Simulation summary

| Formula | Symmetry | Functional | Result |
|---|---|---|---|
| barium nickel vanadate (BaNi2V2O8) | R-3, rhombohedral | r2SCAN+U | phonon entropy at 50 K 20 J/(mol K); phonon entropy at 100 K 69 J/(mol K); phonon entropy at 200 K 174 J/(mol K); phonon entropy at 298 K 263 J/(mol K); phonon entropy at 600 K 454 J/(mol K); phonon entropy at 1000 K 610 J/(mol K) |
| potassium silver copper chloride K2AgCuCl6 | C2/m, monoclinic | r2SCAN+rVV10 | distance to the convex hull 4 meV atom⁻¹; cohesive energy (E_coh) 3.07 eV per atom; DOS(E_F) 0.21 per eV per atom; Sommerfeld parameter γ from the bare DOS at E_F 4.9 mJ/(mol K²); volumetric mass density 3.27 g/cm³ |
| V4CrIr | Cmmm | DFT (r2SCAN) | distance to the convex hull 52 meV atom⁻¹; cohesive energy (E_coh) 5.22 eV per atom; DOS(E_F) 0.51 per eV per atom; Sommerfeld parameter γ from the bare DOS at E_F 7.20 mJ/(mol K²); volumetric mass density 9.51 g/cm³; formation energy E_f calculated with spin–orbit coupling (SOC) -0.338 eV per atom |
| KSi2N3 | Cmc21, orthorhombic | DFT (r2SCAN) | isochoric molar heat capacity at 50 K 4.8 J/(mol K); isochoric molar heat capacity at 100 K 25.2 J/(mol K); isochoric molar heat capacity at 200 K 65.4 J/(mol K); isochoric molar heat capacity at 298 K 92.4 J/(mol K); isochoric molar heat capacity at 600 K 129.0 J/(mol K); isochoric molar heat capacity at 1000 K 141.0 J/(mol K) |